Within DFT-r2SCAN, Al2TaO4N (Pnma, orthorhombic) is found to have a modulus of elasticity in shear of 102 GPa and an elastic modulus (E) of 264 GPa.

CaYIr2Al (Imm2) was studied in DFT-r2SCAN, where its modulus of elasticity in shear equals 46.1 GPa, its elastic modulus (E) equals 122 GPa, its Poisson's coefficient ν equals 0.32, its mass density equals 8.89 g/cm^3, its bulk modulus equals 112 GPa and its A_U equals 0.47.

Within DFT-r2SCAN, Y12Cu6In (Im-3, cubic) is found to have a modulus of elasticity in shear of 30.8 GPa, an elastic modulus (E) of 78.5 GPa, a Poisson's coefficient ν of 0.28, a mass density of 5.37 g/cm^3, a bulk modulus of 58.6 GPa and an A_U of 0.01.

Sr2Ag4InSn3 (P-4m2, tetragonal) was studied in DFT-r2SCAN, where its modulus of elasticity in shear equals 19.3 GPa, its elastic modulus (E) equals 51.9 GPa, its Poisson's coefficient ν equals 0.35, its mass density equals 7.06 g/cm^3, its bulk modulus equals 56.3 GPa and its A_U equals 0.29.

TiWNi6 (P4/mmm) was studied in DFT-r2SCAN, where its modulus of elasticity in shear equals 81 GPa and its elastic modulus (E) equals 217 GPa.

Within DFT-r2SCAN, cementite-type tricobalt carbide is found to have a modulus of elasticity in shear of 72 GPa and an elastic modulus (E) of 198 GPa.

Bi6IrO12 (R-3, rhombohedral) was studied in DFT-r2SCAN, where its modulus of elasticity in shear equals 26.4 GPa, its elastic modulus (E) equals 71.0 GPa, its Poisson's coefficient ν equals 0.35, its mass density equals 9.44 g/cm^3, its bulk modulus equals 74.5 GPa and its A_U equals 3.5.

Within DFT-r2SCAN, CaLa6In5 (Immm, orthorhombic) is found to have a modulus of elasticity in shear of 13.3 GPa, an elastic modulus (E) of 36.4 GPa, a Poisson's coefficient ν of 0.36, a mass density of 6.27 g/cm^3, a bulk modulus of 44.4 GPa and an A_U of 11.

Within DFT-r2SCAN, Ti5S8 (C2/m, monoclinic) is found to have a modulus of elasticity in shear of 52.5 GPa, an elastic modulus (E) of 127 GPa, a Poisson's coefficient ν of 0.21, a mass density of 3.49 g/cm^3, a bulk modulus of 73.2 GPa and an A_U of 0.14.

Sc5Si4N5 (P4/mmm, tetragonal) was studied in DFT-r2SCAN, where its modulus of elasticity in shear equals 105 GPa and its elastic modulus (E) equals 259 GPa.

Be2TiN2 (P63/mmc, hexagonal) was studied in DFT-r2SCAN, where its modulus of elasticity in shear equals 218 GPa and its elastic modulus (E) equals 505 GPa.

NdPtSn (P-62m, hexagonal) was studied in DFT-r2SCAN, where its modulus of elasticity in shear equals 53.2 GPa, its elastic modulus (E) equals 137 GPa, its Poisson's coefficient ν equals 0.29, its mass density equals 11 g/cm^3, its bulk modulus equals 110 GPa and its A_U equals 0.13.

Zr3WC4 (P63/mmc, hexagonal) was studied in DFT-r2SCAN, where its modulus of elasticity in shear equals 190 GPa and its elastic modulus (E) equals 461 GPa.

Ta3W2Cr (Cmmm, orthorhombic) was studied in DFT-r2SCAN, where its modulus of elasticity in shear equals 79.6 GPa, its elastic modulus (E) equals 212 GPa, its Poisson's coefficient ν equals 0.33, its mass density equals 16.4 g/cm^3, its bulk modulus equals 206 GPa and its A_U equals 0.21.

BaSrY2Al2Ti2O12 (Cm, monoclinic) was studied in DFT-r2SCAN, where its modulus of elasticity in shear equals 111 GPa and its elastic modulus (E) equals 277 GPa.

ZrTiAg2Ge4 (P4mm, tetragonal) was studied in DFT-r2SCAN, where its modulus of elasticity in shear equals 60.1 GPa, its elastic modulus (E) equals 154 GPa, its Poisson's coefficient ν equals 0.28, its mass density equals 7.74 g/cm^3, its bulk modulus equals 114 GPa and its A_U equals 0.40.

BaSr2RuO6 (P21/c, monoclinic) was studied in DFT-r2SCAN, where its modulus of elasticity in shear equals 35.2 GPa, its elastic modulus (E) equals 94.2 GPa, its Poisson's coefficient ν equals 0.34, its mass density equals 5.47 g/cm^3, its bulk modulus equals 95.0 GPa and its A_U equals 0.62.

MgNiMn3O8 (Pmn21, orthorhombic) was studied in r2SCAN+U, where its modulus of elasticity in shear equals 72 GPa and its elastic modulus (E) equals 188 GPa.

ordered Hf3In0.5Al0.5 (P4/mmm, tetragonal) was studied in DFT-r2SCAN, where its modulus of elasticity in shear equals 67.3 GPa, its elastic modulus (E) equals 168 GPa, its Poisson's coefficient ν equals 0.25, its mass density equals 12.1 g/cm^3, its bulk modulus equals 111 GPa and its A_U equals 0.54.

CaLaFeWO6 (P1, triclinic) was studied in r2SCAN+U, where its modulus of elasticity in shear equals 56 GPa and its elastic modulus (E) equals 151 GPa.

Within r2SCAN+rVV10, Hg5I2 (C2/m, monoclinic) is found to have a modulus of elasticity in shear of 9.9 GPa, an elastic modulus (E) of 25.9 GPa, a Poisson's coefficient ν of 0.31, a mass density of 9.55 g/cm^3, a bulk modulus of 21.0 GPa and an A_U of 1.0.

LuGaO3 (P63cm, hexagonal) was studied in DFT-r2SCAN, where its modulus of elasticity in shear equals 86.9 GPa, its elastic modulus (E) equals 225 GPa, its Poisson's coefficient ν equals 0.30, its mass density equals 8.23 g/cm^3, its bulk modulus equals 182 GPa and its A_U equals 0.34. Experimentally, LuGaO3 (phase not stated) has a density of 8.8 g/cm³.

Y2MnO2Se2 (P-4m2, tetragonal) was studied in DFT-r2SCAN, where its modulus of elasticity in shear equals 38.4 GPa, its elastic modulus (E) equals 98.8 GPa, its Poisson's coefficient ν equals 0.29, its mass density equals 5.27 g/cm^3, its bulk modulus equals 75.9 GPa and its A_U equals 0.76.

Within DFT-r2SCAN, Sc3IrAl3Ge2 (P-62m) is found to have a modulus of elasticity in shear of 84.6 GPa, an elastic modulus (E) of 204 GPa, a Poisson's coefficient ν of 0.21, a mass density of 5.86 g/cm^3, a bulk modulus of 115 GPa and an A_U of 0.15.

Li2HfVO4 (I-4m2, tetragonal) was studied in r2SCAN+U, where its modulus of elasticity in shear equals 108 GPa and its elastic modulus (E) equals 256 GPa.

Nb3Zn (Pm-3n, cubic) was studied in DFT-r2SCAN, where its modulus of elasticity in shear equals 55.1 GPa, its elastic modulus (E) equals 149 GPa, its Poisson's coefficient ν equals 0.35, its mass density equals 8.37 g/cm^3, its bulk modulus equals 167 GPa and its A_U equals 1.2.

HfFeSi2 (Immm) was studied in DFT-r2SCAN, where its modulus of elasticity in shear equals 114 GPa, its elastic modulus (E) equals 273 GPa, its Poisson's coefficient ν equals 0.20, its mass density equals 8.64 g/cm^3, its bulk modulus equals 149 GPa and its A_U equals 0.10.

MgV3O4 (Pm-3m, cubic) was studied in r2SCAN+U, where its modulus of elasticity in shear equals 106 GPa and its elastic modulus (E) equals 266 GPa.

Within DFT (LDA), Ca3YNi8 (R3m, rhombohedral) is found to have a modulus of elasticity in shear of 48 GPa and an elastic modulus (E) of 128 GPa.

Ca2CoTeO6 (P21/c, monoclinic) was studied in r2SCAN+U, where its modulus of elasticity in shear equals 67.5 GPa, its elastic modulus (E) equals 176 GPa, its Poisson's coefficient ν equals 0.30, its mass density equals 5.11 g/cm^3, its bulk modulus equals 147 GPa and its A_U equals 0.18.

Within DFT-r2SCAN, lithium zirconium phosphate (R-3c, rhombohedral) is found to have a modulus of elasticity in shear of 44.7 GPa, an elastic modulus (E) of 113 GPa, a Poisson's coefficient ν of 0.27, a mass density of 3.18 g/cm^3, a bulk modulus of 75.3 GPa and an A_U of 0.58. Measurements on LiZr2(PO4)3 (phase not stated) find a density of 3.16 g/cm³ (single crystal, X-ray density, X-ray diffraction).

Ni2HfSi (P63/mmc, hexagonal) was studied in DFT-r2SCAN, where its modulus of elasticity in shear equals 104 GPa, its elastic modulus (E) equals 264 GPa, its Poisson's coefficient ν equals 0.28, its mass density equals 9.99 g/cm^3, its bulk modulus equals 196 GPa and its A_U equals 0.02.